DFT results

According to r2SCAN+rVV10 with HSE06 band edges, a film of BiPO₄ (0001) (P3₁21) on RbLuSe₂ (0001) (R-3m) has a VBO (BiPO₄ relative to RbLuSe₂) of -2.73 eV.

According to r2SCAN, TaNi₇ (P-6m2) (remark: metallic, and in good metals electrons carry most of the heat) has a B/G of 2.71, a longitudinal speed of sound of 5.59 km/s, a transverse elastic wave velocity vt of 2.78 km/s, a Debye-averaged speed of sound of 3.12 km/s, a ΘD of 415 K and a minimum lattice thermal conductivity of 1.2 W/m-K.

According to PBEsol, Cs₂BaSrTe₂F₂ (P4mm) has a ΔHf of -2.1 eV/atom.

According to r2SCAN, VMo3P2 (Immm) has a mean atoms-in-molecules (AIM) charge on V of 0.91 e, a mean atoms-in-molecules (AIM) charge on Mo of 0.49 e and a mean atoms-in-molecules (AIM) charge on P of -1.19 e.